{"compound": "Fr6SnCl8", "space_group": "R-3", "method": "r2SCAN+rVV10", "electron density of states mass [m_e]": 1.4, "effective density of conduction states at 300 K [per cm³]": 4.3e+19, "distance to the next conduction band [eV]": 0.33, "hole mass [m_e]": 23, "hole density of states mass [m_e]": 12, "effective density of valence states at 300 K [per cm³]": 9.8e+20}
{"compound": "Cd2Hg2SSe3", "space_group": "Pm", "system": "point defect V_Se[0] (site 3 of 3), 32-atom host supercell", "method": "PBEsol", "calculated widest gap near the Fermi level [eV]": 0.408, "calculated gap between filled and empty levels [eV]": 0.408}
{"compound": "Ag2CuSbS4", "space_group": "I-4", "method": "r²SCAN", "volume [Å³ per atom]": 22.4}
{"compound": "double perovskite strontium iron niobate", "space_group": "I4/m", "method": "r²SCAN", "remark": "not the ground state; doubtful", "hole mass (harmonic mean over directions) [m_e]": 0.728}
{"compound": "MgSiS3", "space_group": "P21/m", "method": "r2SCAN+rVV10", "formation energy [eV per atom]": -1.06}
{"compound": "CdC6O4Cl2·3H2O", "space_group": "C2/c", "system": "hole transport", "method": "r2SCAN + SOC", "remark": "The undoped crystal's own electrons and holes change the coefficient by 10 μV/K or more up to 10¹⁸ per cm³ at 900 K, and the second set's often at heavier doping and lower temperature too. Those values hang on the gap, and on giving electrons and holes the same relaxation time. r2SCAN usually makes a gap too narrow. HSE06 gives these bands a gap of 2.11 eV; The holes are so heavy that they may hop rather than move in bands, which the calculation assumes", "Seebeck coefficient at 300 K (doping 1e+18 per cm³) [μV/K]": 706, "Seebeck coefficient at 300 K (doping 1e+19 per cm³) [μV/K]": 508, "Seebeck coefficient at 300 K (doping 1e+20 per cm³) [μV/K]": 309, "Seebeck coefficient at 300 K (doping 1e+21 per cm³) [μV/K]": 112}
{"compound": "Rb3Ba2UO6", "space_group": "C2/m", "method": "r2SCAN+U", "electron mass (at 12° from [101]) [m_e]": 1.7, "electron mass (at 14° from [10−1]) [m_e]": 3.5, "electron mass (along b) [m_e]": 5.2}
{"compound": "In3NbO4", "space_group": "Imm2", "method": "PBEsol", "formation energy [eV per atom]": -1.53}
{"compound": "Ca5B3N6", "space_group": "Im-3m", "method": "r²SCAN", "volume [Å³ per atom]": 14.1}
{"compound": "WMn2", "space_group": "P63/mmc", "method": "r²SCAN", "states at the Fermi level per eV per atom of its element (W 5d)": 0.66, "states at the Fermi level per eV per atom of its element (Mn 3d)": 0.63}
{"compound": "Tl3Sc3PaS8", "space_group": "R-3m", "system": "300 K", "method": "r2SCAN+rVV10", "median speed (heat carriers along the worst direction) [km/s]": 1.0, "median lifetime (heat carriers along the worst direction) [ps]": 11}
{"compound": "Ti3WCo2", "space_group": "P4/mmm", "method": "r²SCAN", "unscreened plasma energy of free electrons [eV]": 4.65, "least unscreened plasma energy over polarisations [eV]": 3.70, "lowest plasmon [eV]": 14.74, "sunlight absorbed by an opaque piece [%]": 42, "daylight through a 10 nm film [%]": 19, "width of hyperbolic range [eV]": 0.00}
{"compound": "Co3Al", "space_group": "Pm-3m", "method": "r²SCAN", "field gradient Vzz (Co) [×10²¹ V/m²]": 3.11, "field gradient's asymmetry (Co)": 0.00, "quadrupole coupling size (Co) [MHz]": 31.5, "highest NQR line (Co) [MHz]": 6.76, "field gradient Vzz (Al) [×10²¹ V/m²]": 0.00}
{"compound": "CsCl-type TlI", "space_group": "Pm-3m", "method": "MS2", "formation energy [eV per atom]": -0.56, "experimental value": "TlI (Cmcm): formation enthalpy -123.8 kJ/mol (298 K)"}
{"compound": "NiPt12Cu6", "space_group": "R-3", "method": "r²SCAN", "states at the Fermi level [per eV per atom]": 0.74}
{"compound": "Cu4CoGe2S7", "space_group": "C2", "method": "r²SCAN", "shear modulus [GPa]": 38.0, "Young's modulus [GPa]": 98.9, "Poisson ratio": 0.30, "density [g/cm³]": 4.46, "hydrostatic bulk modulus [GPa]": 83.3, "universal anisotropy index": 0.82, "experimental value": "density 4.396 g/cm³ (monoclinic, from X-ray lattice parameters)"}
{"compound": "Mg2Pd6B", "space_group": "P4/mmm", "method": "r²SCAN", "mean Bader charge (Mg) [e]": 1.62, "mean Bader charge (Pd) [e]": -0.58, "mean Bader charge (B) [e]": 0.24}
{"compound": "GaAlBN3", "space_group": "P21", "method": "r²SCAN", "calculated widest gap near the Fermi level [eV]": 4.627, "calculated gap between filled and empty levels [eV]": 4.627}
{"compound": "Sr3LaAl3TaO12", "space_group": "Amm2", "method": "r²SCAN", "magnetisation [T]": 0.050, "spin polarisation at Fermi level [%]": -79}
{"compound": "FrK4Br5", "space_group": "Immm", "method": "PET-MAD-S 1.6+D3(BJ) (machine-learned potential)", "lowest optical phonon at the zone centre (negative if imaginary) [cm⁻¹]": 23.32}
{"compound": "α-quartz germanium oxide", "system": "migration of the carbon interstitial, net charge 0", "method": "r²SCAN", "migration barrier (along [0 0 1]) [eV]": 2.72, "upper bound on the migration barrier (in all three dimensions) [eV]": 2.89}
{"compound": "CaHfSiO5", "space_group": "C2/c", "method": "rev-vdW-DF2", "calculated widest gap near the Fermi level [eV]": 4.962, "calculated gap between filled and empty levels [eV]": 4.962}
{"compound": "F-43m ZnSe(110) on P-4m2 AlInP2(112) [zincblende (110)], fit 2", "method": "r2SCAN+rVV10 with HSE06 band edges", "remark": "not checked against measurements", "valence offset (film less substrate) [eV]": -0.27, "conduction offset (film less substrate) [eV]": -0.12}
{"compound": "TaIr3 deposited on c-BN(001)", "method": "r²SCAN", "interface energy [J/m²]": 4.47}